Formula & Space group & Method & Result \\
\hline
ordered Na2.75Li0.25PO4 & #114 & DFT (r2SCAN) & electronic part of the relative permittivity (ε_el) 2.30; min. optical phonon freq. 71 cm⁻¹; maximum phonon frequency ω_max at Γ (with NAC) 1100 cm⁻¹; dielectric factor 1/ε∞ − 1/ε0 in the Fröhlich coupling 0.279 \\
marcasite-type RuTe2 & Pnnm & DFT (r2SCAN) & electronic part of the relative permittivity (ε_el) 17.71; lowest zone-centre optical mode frequency 106 cm⁻¹; maximum phonon frequency ω_max at Γ (with NAC) 267 cm⁻¹; mean wavenumber of the polar vibrational modes 189 cm⁻¹ \\